First-principles data

Task: estimate the DFT-PBEsol result for Y$_{3}$HfCu$_{2}$ (P4/mmm).
Answer: cell volume V 131.1 Å³ and number of atoms in the cell 6

Task: estimate the DFT-PBEsol result for CsLiZnO2 (P3m1).
Answer: unit cell volume (Z = 1) 72.68 Å³ and volume per atom 14.54 Å³

Task: estimate the r2SCAN+rVV10 result for Cs3ScICl5 (C2/c).
Answer: unit cell volume 2804 Å³, number of formula units Z 8 and volume per atom 35.05 Å³

Task: estimate the AM05 result for RbMgSbBr$_{6}$ (P312).
Answer: cell volume (9 atoms) 342.3 Å³

Q: What does DFT (r2SCAN) give for Li2PdP4O12 (P-1)?
A: The conventional cell volume is 232.0 Å³ and the number of formula units Z is 1.

Task: estimate the r2SCAN+rVV10 result for Na2Cd3Se2S4 (C2).
Answer: unit cell volume (Z = 2) 530.9 Å³ and volume per atom 24.13 Å³

Q: What does DFT (r2SCAN) give for Cs$_{2}$Zn$_{3}$S$_{4}$ (C222)?
A: The cell volume V is 460.1 Å³ and the number of formula units Z is 2.

Task: estimate the DFT-PBEsol result for Ba$_{3}$HfTi$_{2}$O$_{9}$ (Cmm2).
Answer: cell volume V (30 atoms) 400.9 Å³

Q: What does DFT (r2SCAN) give for Au2ZnSiS4 (I-42m)?
A: The unit cell volume is 327.0 Å³ and the number of formula units Z is 2.

Q: What does DFT-PBEsol give for BaIrSO (P2$_{1}$/m)?
A: The unit-cell volume is 160.3 Å³ and the number of atoms in the cell is 8.

Q: What does OFR2 give for TiAuGa (P-6m2)?
A: The unit cell volume (Z = 2) is 96.27 Å³.

Task: estimate the DFT-PBEsol result for Lu$_{2}$TaBiO$_{8}$ (C2).
Answer: cell volume V 291.2 Å³ and number of atoms in the cell 24